Calculated properties

DFT (r2SCAN) run on orthorhombic TmMg5Tl3 (space group #42) finished: volume of the unit cell (36 atoms) = 861.1 Å³
PBE0 run on trigonal K2RhO2F (space group #164) finished: cell volume = 83.40 Å³, number of atoms in the cell = 6
r²SCAN+U run on orthorhombic titanium(III) oxyfluoride (space group #33) finished: unit-cell volume = 136.8 Å³, number of formula units Z = 4
hybrid DFT (HSE06) run on LiBC4N4 (space group P-43m) finished: unit cell volume (Z = 1) = 166.5 Å³, volume per atom = 16.65 Å³
optB88-vdW run on C23H25NO4 (space group P-1) (remark: doubtful: the cell isn't fully relaxed) finished: unit-cell volume (Z = 2) = 958.9 Å³
DFT (r2SCAN) run on monoclinic Au3Ag2 (space group #12) finished: conventional cell volume = 174.2 Å³, number of atoms in the cell = 10, volume per atom = 17.42 Å³
r²SCAN+SOC run on trigonal Pt3Cd2Cu (space group #164) finished: unit cell volume (Z = 1) = 95.28 Å³
r²SCAN+rVV10 run on C16H12O (space group P-1) finished: unit cell volume (58 atoms) = 529.0 Å³
RPBE+SOC run on WC-type vanadium nitride finished: cell volume = 17.56 Å³, number of formula units Z = 1
DFT-PBEsol run on orthorhombic Y2Ni2Al (space group #71) finished: volume of the unit cell (Z = 2) = 181.6 Å³
PET-OMat-S+D3(BJ) (machine-learned potential) run on monoclinic InGaAlSb3 (space group #6) finished: cell volume V = 370.5 Å³, number of atoms in the cell = 12
DFT-PBEsol run on trigonal ordered Ge0.125Si0.875 (space group #156) finished: cell volume = 162.5 Å³, number of atoms in the cell = 8, volume per atom = 20.32 Å³
MACE-MPA-0 (machine-learned potential) run on orthorhombic HfSc2Pt2Ag3 (space group #38) finished: volume of the conventional unit cell (Z = 2) = 310.4 Å³
r²SCAN+rVV10 run on monoclinic SbAsTe3 (space group #12) finished: volume of the conventional unit cell (20 atoms) = 621.4 Å³
DFT (LDA) run on hexagonal Zr2AuC (space group #194) finished: volume of the conventional unit cell = 129.6 Å³, number of atoms in the cell = 8
DFT-PBE run on D022 NbAl3 (space group I4/mmm) finished: unit cell volume (8 atoms) = 128.3 Å³
DFT (r2SCAN) run on tetragonal Mn2IrPd2Be (space group #123) finished: volume of the unit cell = 158.2 Å³, number of formula units Z = 2
MACE-MPA-0 (machine-learned potential) run on tetragonal CaInAlTe4 (space group #125) finished: cell volume V (14 atoms) = 482.0 Å³
DFT (r2SCAN) run on tetragonal LiRuGa2 (space group #123) finished: cell volume (Z = 1) = 54.56 Å³
MACE-MPA-0 (machine-learned potential) run on K4Cl3Br (space group Pmmm) finished: unit-cell volume (8 atoms) = 234.2 Å³
DFT-PBEsol run on orthorhombic NbNiV2Si4 (space group #25) finished: volume of the conventional unit cell = 105.1 Å³, number of formula units Z = 1
DFT-PBEsol run on monoclinic In7P6Sb (space group #8) finished: unit-cell volume (Z = 2) = 743.3 Å³
r²SCAN+rVV10 run on orthorhombic molybdenum tribromide (space group #59) finished: volume of the conventional unit cell = 458.9 Å³, number of atoms in the cell = 16, volume per atom = 28.68 Å³
r²SCAN+rVV10 run on Ag3Te2S (space group Cmcm) finished: unit cell volume = 634.3 Å³, number of atoms in the cell = 24